Calculated properties

Task: estimate the r2SCAN+rVV10 with HSE06 band edges result for TeO2 on GaGeTe.
Answer: conduction band offset ΔE_c (positive if lower in the bottom layer) 0.753 eV

Q: What does r2SCAN+rVV10 with HSE06 band edges give for a Mo0.25W0.75S2/MoTe2 heterobilayer?
A: The conduction band offset ΔE_c (positive if lower in the bottom layer) is -0.155 eV.

Task: estimate the r2SCAN+rVV10 with HSE06 band edges result for a WSeS/MoSeTe heterobilayer.
Answer: conduction band offset ΔE_c (positive if lower in the bottom layer) -0.534 eV

Q: What does r2SCAN+rVV10 with HSE06 band edges give for a GaSe/SiH heterobilayer?
A: The conduction band offset ΔE_c (positive if lower in the bottom layer) is -0.700 eV.

Q: What does r2SCAN+rVV10 with HSE06 band edges give for an InOCl/antimonene heterobilayer?
A: The conduction band offset ΔE_c (positive if lower in the bottom layer) is -0.944 eV.

Q: What does r2SCAN+rVV10 with HSE06 band edges give for PtSe2 on TiNBr?
A: The conduction band offset ΔE_c (positive if lower in the bottom layer) is 1.241 eV.

Q: What does r2SCAN+rVV10 with HSE06 band edges give for a HgI2/antimonene heterobilayer?
A: The conduction band offset ΔE_c (positive if lower in the bottom layer) is -0.371 eV.

Task: estimate the r2SCAN+rVV10 with HSE06 band edges result for an arsenene/PtO2 heterobilayer.
Answer: conduction band offset ΔE_c (positive if lower in the bottom layer) 0.964 eV

Q: What does r2SCAN+rVV10 with HSE06 band edges give for a MgI2/Sb2Te3 heterobilayer?
A: The conduction band offset ΔE_c (positive if lower in the bottom layer) is 1.93 eV.

Q: What does r2SCAN+rVV10 with HSE06 band edges give for MoTeS on Mo0.25W0.75Te2 (remark: unreliable, as it has next to no gap)?
A: The conduction band offset ΔE_c (positive if lower in the bottom layer) is -0.985 eV.

Task: estimate the r2SCAN+rVV10 with HSE06 band edges result for a WSe2/PtSe2 heterobilayer.
Answer: conduction band offset ΔE_c (positive if lower in the bottom layer) 0.523 eV

Task: estimate the r2SCAN+rVV10 with HSE06 band edges result for a MoS2/BiOI heterobilayer.
Answer: conduction band offset ΔE_c (positive if lower in the bottom layer) 0.616 eV

Q: What does r2SCAN+rVV10 with HSE06 band edges give for a PtSeTe/ZrNCl heterobilayer?
A: The conduction band offset ΔE_c (positive if lower in the bottom layer) is 0.856 eV.

Q: What does r2SCAN+rVV10 with HSE06 band edges give for a WSeS/HfS3 heterobilayer?
A: The conduction band offset ΔE_c (positive if lower in the bottom layer) is 0.599 eV.

Q: What does r2SCAN+rVV10 with HSE06 band edges give for a Ca(OH)2/ZrSSe heterobilayer?
A: The conduction band offset ΔE_c (positive if lower in the bottom layer) is 3.90 eV.